Computed values

Q: What does Boltzmann equation in r²SCAN+U give for NiTiTeO6 (P42nm) (temperature: 300) (remark: without scattering by spins)?
A: The mean lattice thermal conductivity at 300 K by the Boltzmann equation in r2SCAN+U is 15.89 W/(m K), the lattice thermal conductivity in r2SCAN+U at 300 K in the worst direction is 15.57 W/(m K) and the ratio of the lattice thermal conductivity in r2SCAN+U at 300 K in the best direction to that in the worst is 1.03.